Calculated properties

When the Nd₃Mg₄Ga₄ (121) surface (Immm) is calculated with r²SCAN (remark: on (121), next to Ga and Nd), the H₂ dissociation barrier relative to the adsorbed molecule at the r2SCAN level is 0.04 eV, the energy of dissociatively adsorbed H₂ with adjacent fragments, using the r²SCAN functional is -0.95 eV and the r2SCAN TS energy for H₂ dissociation relative to the gas-phase molecule and clean surface is -0.21 eV.